Computed values

LDA run on NbAs (P-6m2) finished: conventional cell volume = 33.77 Å³, number of atoms in the cell = 2
r2SCAN run on PtMoTi2 (P4/mmm) finished: conventional cell volume = 62.36 Å³, number of atoms in the cell = 4
PBEsol run on SnZnO2 (P3m1) finished: conventional cell volume = 177.3 Å³, number of formula units Z = 3, volume per atom = 14.78 Å³
SCAN run on TaSi2C3 (I-4m2) finished: conventional cell volume (12 atoms) = 139.4 Å³
r2SCAN run on Ag4SrSb2 (R-3m) finished: conventional cell volume (hexagonal axes, 21 atoms) = 494.6 Å³, volume per atom = 23.55 Å³
r2SCAN run on Ni6Pt3CuCo4 (P1) finished: conventional cell volume = 166.1 Å³, number of atoms in the cell = 14
TM run on Sc2O2S (P-3m1) finished: conventional cell volume = 67.93 Å³, number of formula units Z = 1
PBEsol run on PtVHf2Si4 (Pm) finished: conventional cell volume = 125.3 Å³, number of atoms in the cell = 8
PET-OMAD-S (machine-learned potential) run on VB3 (R-3m) finished: conventional cell volume (hexagonal axes) = 198.9 Å³, number of atoms in the cell = 24
PET-MAD-S 1.6 (machine-learned potential) run on ordered In0.5Ga0.5Bi (P-4m2) finished: conventional cell volume (4 atoms) = 140.8 Å³
r²SCAN+rVV10 run on LaF (I4_1/amd) finished: conventional cell volume = 751.4 Å³, number of formula units Z = 16
PBEsol run on GaGeO3 (P-31m) finished: conventional cell volume = 126.8 Å³, number of formula units Z = 2, volume per atom = 12.68 Å³